Within r²SCAN, Al2Hf2O7 in Fd-3m is found to have a magnetic moment of 0.00 μB/formula unit.
lutetium scandate in P63cm, hexagonal was studied in r²SCAN, where its total magnetic moment equals 0.00 μB per formula unit.